First-principles data

| Compound | Symmetry | Case | Method | Bulk modulus [GPa] |
|---|---|---|---|---|
| YNi6Al6 | Immm | - | r2SCAN meta-GGA | 152 |
| Mn4AuS8 | F-43m | - | r2SCAN meta-GGA | 66 |
| Mg2CoZn3 | R-3m | - | MACE-MPA-0 (machine-learned potential) | 77 |
| PdPtNi6 | P-3m1 | 2:2 superlattice | PET-OMat-S (machine-learned potential) | 197 |
| Al2SiS | I-42d | - | r2SCAN meta-GGA | 71 |
| LaCuAu4Al2 | R-3m | - | r2SCAN meta-GGA | 110 |
| AgPd2Zn | Fm-3m | initial space group: Fm-3m | GGA-PBEsol | 161 |
| Ga5P2As2Sb | C2 | - | GFN1-xTB (tight binding) | 62 |